Calculated properties

At the r²SCAN level, Zr$_3$Os$_4$CuBe (space group C2/m) shows a ρ$_{calc}$ of 12.85 g/cm^3, an E$_{coh}$ per atom of 6.72 eV per atom and a DOS at E$_F$ of 0.80 per eV per atom.
According to GGA-PBEsol, YAlN$_2$ (space group P3m1) has a G$_{Hill}$ of 42.57 GPa, an isotropic Young's modulus in the Voigt–Reuss–Hill (VRH) scheme of 115.8 GPa, a C$_{11}$ of 200.0 GPa, a C$_{12}$ of 92.69 GPa and a C$_{13}$ of 113.8 GPa.